According to r2SCAN, K2CoCuH6 [Fm-3m, no. 225] has a volume of the unit cell (Z = 4) of 403.2 Å³.
At the PBEsol level, ilmenite CdSnO3 shows a volume of the unit cell (hexagonal axes) of 391.8 Å³ and a number of atoms in the cell of 30.